Y$_4$Pt$_3$Zn in Imm2 was studied in DFT (r2SCAN), where its plasma frequency equals 3.00 eV, its rms Fermi velocity equals 3.48 ×10⁵ m/s, its resistivity times mean free path equals 20.7 ×10⁻¹⁶ Ω m², its lowest plasma frequency equals 2.05 eV, its highest plasma frequency equals 3.41 eV and its resistivity times mean free path along best axis equals 16.2 ×10⁻¹⁶ Ω m².
Diffusion of interstitial He in Ga$_2$O$_3$ (β-phase, charge state 0) was studied in hybrid DFT (HSE06) (remark: this method missed its lab check), where its migration barrier (along [0 1 0]) equals 0.57 eV.